Crystal	Space group	Method	Quasiparticle residue at the top of the valence band	Quasiparticle renormalization factor Z at the CBM
Ba$_{2}$Ti$_{6}$O$_{13}$	C2/m, no. 12	GW (G0W0@r²SCAN+U)	0.63	0.68
beta-copper pyrophosphate	-	GW (G0W0@r²SCAN)	0.68	0.66
Ag$_{2}$CdSnSe$_{2}$S$_{2}$	Fmm2, no. 42	GW (G0W0@r²SCAN)	0.70	0.72
MgRuO$_{4}$	P2/c, no. 13	GW (G0W0@r²SCAN+U)	0.67	0.68